orthorhombic Ta2InSe2S2(100) slab (#44), d_slab = 8.5 Å by HSE06 => work function 4.04 eV